Simulation summary

O8Pb2TeU in No. 14 / r²SCAN+rVV10 / total spin moment 0.00 μB/formula unit
VRuAuZn in F-43m / WC (remark: another spin order may be lower) / magnetic moment 1.21 μB per formula unit
Cd24Hg7Se32Zn in No. 215 / r²SCAN+rVV10 / magnetic moment 0.00 μB/formula unit
Ba2Cr2Fe4O11 in No. 167 / r²SCAN+U / net magnetisation 0.00 μB per formula unit